Calculated properties

amorphous 48.2ZnO·20.5In₂O₃·31.3SnO₂
functional: r2SCAN+rVV10
remark: a learned potential made the glass; this method failed its lab check; its conductivities tend to be low
κ at 300 K in the Allen-Feldman model: 0.786 W/(m K)
thermal diffusivity (300 K): 0.304 mm²/s

amorphous 63.6Ta₂O₅·23.4Al₂O₃·13.1ZrO₂
functional: r2SCAN+rVV10
remark: a learned potential made the glass; this method failed its lab check; its conductivities tend to be low
κ at 300 K in the Allen-Feldman model: 0.712 W/(m K)
thermal diffusivity (300 K): 0.321 mm²/s

amorphous B59N30H11 at 1.821 g/cm³
functional: r2SCAN+rVV10
remark: a learned potential made the glass; this method failed its lab check; its conductivities tend to be low
κ at 300 K in the Allen-Feldman model: 1.10 W/(m K)
thermal diffusivity (300 K): 0.603 mm²/s

amorphous Zr58Hf42 oxynitride with 20% N
functional: r2SCAN+rVV10
remark: a learned potential made the glass; this method failed its lab check; its conductivities tend to be low
κ at 300 K in the Allen-Feldman model: 0.903 W/(m K)
thermal diffusivity (300 K): 0.364 mm²/s

amorphous Si₃₀B₁₅N₄₀H₁₅ (density 2.541 g/cm³)
functional: r2SCAN+rVV10
remark: a learned potential made the glass; this method failed its lab check; its conductivities tend to be low
κ at 300 K in the Allen-Feldman model: 1.05 W/(m K)
thermal diffusivity (300 K): 0.527 mm²/s

amorphous Hf₀.₆₂La₀.₂₅Zr₀.₁₃O₁.₁₂N₀.₅₀₃
functional: r2SCAN+rVV10
remark: a learned potential made the glass; this method failed its lab check; its conductivities tend to be low
κ at 300 K in the Allen-Feldman model: 0.763 W/(m K)
thermal diffusivity (300 K): 0.333 mm²/s

amorphous Si79N11H10 at 2.283 g/cm³
functional: r2SCAN+rVV10
remark: a learned potential made the glass; this method failed its lab check; its conductivities tend to be low
κ at 300 K in the Allen-Feldman model: 0.704 W/(m K)
thermal diffusivity (300 K): 0.408 mm²/s

amorphous 77.3ZnO·22.7Ga₂O₃
functional: r2SCAN+rVV10
remark: a learned potential made the glass; this method failed its lab check; its conductivities tend to be low
κ at 300 K in the Allen-Feldman model: 0.768 W/(m K)
thermal diffusivity (300 K): 0.294 mm²/s